tetragonal In8FeSc2 in P4/mmm, no. 123 | r²SCAN | intraband plasma frequency 3.18 eV | RMS Fermi velocity 4.66 ×10⁵ m/s | resistivity–mean free path product (ρλ) 24.9 ×10⁻¹⁶ Ω m² | lowest free-carrier plasma energy 3.05 eV | largest principal value of ω_p 3.43 eV | resistivity scaling figure of merit ρλ for the best axis 21.6 ×10⁻¹⁶ Ω m²
tetragonal BiRh4Sr2Sb3 in P-4m2, no. 115 | r²SCAN | intraband plasma frequency 3.60 eV | RMS Fermi velocity 4.44 ×10⁵ m/s | resistivity–mean free path product (ρλ) 17.8 ×10⁻¹⁶ Ω m² | lowest free-carrier plasma energy 1.83 eV | largest principal value of ω_p 4.21 eV | resistivity scaling figure of merit ρλ for the best axis 13.0 ×10⁻¹⁶ Ω m²
orthorhombic Ni2Ca3Si2 in Pbcm, no. 57 | r²SCAN | intraband plasma frequency 2.26 eV | RMS Fermi velocity 3.24 ×10⁵ m/s | resistivity–mean free path product (ρλ) 33.6 ×10⁻¹⁶ Ω m² | lowest free-carrier plasma energy 0.95 eV | largest principal value of ω_p 3.28 eV | resistivity scaling figure of merit ρλ for the best axis 17.9 ×10⁻¹⁶ Ω m²
orthorhombic InRu2Y2 in Immm, no. 71 | r²SCAN | intraband plasma frequency 3.76 eV | RMS Fermi velocity 4.20 ×10⁵ m/s | resistivity–mean free path product (ρλ) 16.2 ×10⁻¹⁶ Ω m² | lowest free-carrier plasma energy 3.00 eV | largest principal value of ω_p 4.31 eV | resistivity scaling figure of merit ρλ for the best axis 14.5 ×10⁻¹⁶ Ω m²
rhombohedral Zn15Ag2Sc2 in R-3m, no. 166 | r²SCAN | intraband plasma frequency 4.17 eV | RMS Fermi velocity 5.33 ×10⁵ m/s | resistivity–mean free path product (ρλ) 16.3 ×10⁻¹⁶ Ω m² | lowest free-carrier plasma energy 3.78 eV | largest principal value of ω_p 4.86 eV | resistivity scaling figure of merit ρλ for the best axis 12.1 ×10⁻¹⁶ Ω m²
La2RhPt9 in Cmmm | r²SCAN | intraband plasma frequency 4.41 eV | RMS Fermi velocity 4.42 ×10⁵ m/s | resistivity–mean free path product (ρλ) 11.9 ×10⁻¹⁶ Ω m² | lowest free-carrier plasma energy 3.83 eV | largest principal value of ω_p 5.30 eV | resistivity scaling figure of merit ρλ for the best axis 8.09 ×10⁻¹⁶ Ω m²
monoclinic PdZrSi in P2_1/m, no. 11 | r²SCAN | intraband plasma frequency 1.85 eV | RMS Fermi velocity 2.66 ×10⁵ m/s | resistivity–mean free path product (ρλ) 41.7 ×10⁻¹⁶ Ω m² | lowest free-carrier plasma energy 1.33 eV | largest principal value of ω_p 2.47 eV | resistivity scaling figure of merit ρλ for the best axis 26.1 ×10⁻¹⁶ Ω m²
orthorhombic Sn4Pt2CaBa in Amm2, no. 38 | r²SCAN | intraband plasma frequency 4.15 eV | RMS Fermi velocity 7.01 ×10⁵ m/s | resistivity–mean free path product (ρλ) 21.0 ×10⁻¹⁶ Ω m² | lowest free-carrier plasma energy 3.82 eV | largest principal value of ω_p 4.35 eV | resistivity scaling figure of merit ρλ for the best axis 17.7 ×10⁻¹⁶ Ω m²
orthorhombic Ga7Pd5Ca in Imm2, no. 44 | r²SCAN | intraband plasma frequency 3.67 eV | RMS Fermi velocity 4.70 ×10⁵ m/s | resistivity–mean free path product (ρλ) 19.1 ×10⁻¹⁶ Ω m² | lowest free-carrier plasma energy 3.02 eV | largest principal value of ω_p 4.57 eV | resistivity scaling figure of merit ρλ for the best axis 13.9 ×10⁻¹⁶ Ω m²
orthorhombic Ti2HfN3 in Immm, no. 71 | r²SCAN | intraband plasma frequency 6.85 eV | RMS Fermi velocity 6.82 ×10⁵ m/s | resistivity–mean free path product (ρλ) 7.46 ×10⁻¹⁶ Ω m² | lowest free-carrier plasma energy 5.88 eV | largest principal value of ω_p 7.80 eV | resistivity scaling figure of merit ρλ for the best axis 5.93 ×10⁻¹⁶ Ω m²
tetragonal AuPt2Mo in P4/mmm, no. 123 | r²SCAN | intraband plasma frequency 6.12 eV | RMS Fermi velocity 5.81 ×10⁵ m/s | resistivity–mean free path product (ρλ) 8.69 ×10⁻¹⁶ Ω m² | lowest free-carrier plasma energy 5.25 eV | largest principal value of ω_p 6.51 eV | resistivity scaling figure of merit ρλ for the best axis 7.75 ×10⁻¹⁶ Ω m²
monoclinic Pt7Ru5 in Cm, no. 8 | r²SCAN | intraband plasma frequency 4.46 eV | RMS Fermi velocity 3.51 ×10⁵ m/s | resistivity–mean free path product (ρλ) 9.50 ×10⁻¹⁶ Ω m² | lowest free-carrier plasma energy 3.86 eV | largest principal value of ω_p 4.95 eV | resistivity scaling figure of merit ρλ for the best axis 7.72 ×10⁻¹⁶ Ω m²